rVV10 gives GeBi3SbSe7 (P3m1) a cell volume V of 342.2 Å³ and a number of atoms in the cell of 12.

DFT (PBEsol) predicts that Al2Se3 (R-3c) has a cell volume (hexagonal axes) of 610.1 Å³ and a number of formula units Z of 6.